When CrScC2 [P6_3/mmc, hexagonal] is calculated with GGA-PBE, the total spin moment is 0.00 μB per formula unit. When PrCaSrSbO6 [P-1, triclinic] is calculated with r²SCAN (remark: 4f moments left out), the total spin moment is 0.00 μB per formula unit. We ran r²SCAN+rVV10 on NbO3CN [C2, monoclinic] and found that its total spin moment is 0.00 μB per formula unit. When ZrTi4Mn5 [P4/mmm] is calculated with r²SCAN, the total spin moment is 7.28 μB per formula unit.